DFT results

When Ti₂CoNi (space group P4/mmm) is calculated with r2SCAN+SOC, the Co orbital magnetic moment (spin quantization axis along b) is 0.042 μ_B, the orbital moment per Ti atom (M ∥ a) is 0.003 μ_B and the orbital moment per Co atom (M ∥ a) is 0.042 μ_B.

When Sc₂CoCu (space group Fm3̄m) is calculated with r2SCAN+SOC, the Co orbital magnetic moment (spin quantization axis along c) is 0.049 μ_B and the orbital moment per Co atom (M ∥ a) is 0.047 μ_B.

We ran r2SCAN+SOC on MnVO₃ (space group P1̄) and found that its orbital moment of Mn with magnetisation in the [−0.96 1 −0.16] direction is -0.003 μ_B, its orbital moment of V with magnetisation in the [−0.96 1 −0.16] direction is -0.020 μ_B, its orbital moment of Mn with magnetisation in the [−0.63 −0.44 1] direction is -0.002 μ_B and its orbital moment of V with magnetisation in the [−0.63 −0.44 1] direction is -0.014 μ_B.

When La₂Co₃NiAs₄ (space group P4̄m2) is calculated with r2SCAN+SOC, the Ni orbital magnetic moment (spin quantization axis along c) is 0.029 μ_B and the orbital moment per Ni atom (M ∥ a) is 0.010 μ_B.

When CuMoTeO₆ (space group P4̄2₁m) is calculated with r2SCAN+SOC, the Cu orbital magnetic moment (spin quantization axis along c) is 0.100 μ_B and the orbital moment per Cu atom (M ∥ a) is 0.051 μ_B.

When LaCrSnO₆ (space group P3̄1c) is calculated with r2SCAN+SOC, the Cr orbital magnetic moment (spin quantization axis along c) is -0.008 μ_B and the m_orb(Cr) for M ∥ [1 1̄ 0] is -0.029 μ_B.

When V₂RhPt (space group P4/mmm) is calculated with r2SCAN+SOC, the V orbital magnetic moment (spin quantization axis along c) is -0.003 μ_B and the orbital moment per V atom (M ∥ a) is -0.001 μ_B.

When KCrW₂O₈ (space group P3̄m1) is calculated with r2SCAN+SOC, the orbital moment of Cr with magnetisation in the [0.50 1 0.02] direction is -0.044 μ_B.

When Ti₂TaFe₃ (space group P4/mmm) is calculated with r2SCAN+SOC, the Ti orbital magnetic moment (spin quantization axis along c) is -0.009 μ_B.

We ran r2SCAN+SOC on MnCo₂ZnN (space group P4/mmm) and found that its N orbital magnetic moment (spin quantization axis along c) is 0.003 μ_B, its orbital moment per Co atom (M ∥ a) is 0.063 μ_B and its orbital moment per N atom (M ∥ a) is 0.002 μ_B.

We ran r2SCAN+SOC on NiCu (space group Pnma) and found that its orbital moment per Ni atom (M ∥ a) is 0.047 μ_B and its Ni orbital magnetic moment (spin quantization axis along b) is 0.048 μ_B.

When Hf₃Co₂In₃ (space group P6̄2m) is calculated with r2SCAN+SOC, the Co orbital magnetic moment (spin quantization axis along c) is 0.060 μ_B and the orbital moment per Co atom (M ∥ a) is 0.075 μ_B.